Computed values

1. tetragonal Al$_{5}$Ni$_{2}$Zr in I4/mmm, no. 139: r2SCAN conventional cell volume 231.0 Å³, number of atoms in the cell 16
2. Sc2Al3P3S3 in Pmm2: PET-OMat-S (machine-learned potential) volume of the unit cell 266.9 Å³, number of atoms in the cell 11
3. Sn3NbN in Pm-3m: PET-OMat-S (machine-learned potential) unit cell volume 98.00 Å³, number of atoms in the cell 5
4. KBaInBr6 in P-31c: r2SCAN+rVV10 volume of the unit cell (18 atoms) 665.3 Å³, volume per atom 36.96 Å³